Computed values

compound & space group & method & result \\
\hline
RbCdPuBr6 & P-31c & r2SCAN+U & band centre from the valence band top (filled shells, Pu 5f) -0.57 eV; electrons per atom (filled shells, Br 4p) 5.5; band centre from the valence band top (filled shells, Br 4p) -1.93 eV \\
Cs2UI5Br & Cm & r2SCAN+U & band centre from the valence band top (filled shells, I 5p) -1.27 eV; electrons per atom (filled shells, Br 4p) 5.4; band centre from the valence band top (filled shells, Br 4p) -2.05 eV \\
Cs2Ag2NpTe4 & C2/m & r2SCAN+rVV10 & band centre from the valence band top (filled shells, Np 5f) -1.20 eV; electrons per atom (filled shells, Te 5s) 1.7; band centre from the valence band top (filled shells, Te 5s) -10.71 eV; electrons per atom (filled shells, Te 5p) 4.7; band centre from the valence band top (filled shells, Te 5p) -2.03 eV \\
K2NpS3 & C2/m & r2SCAN+rVV10 & band centre from the valence band top (filled shells, S 3p) -1.73 eV \\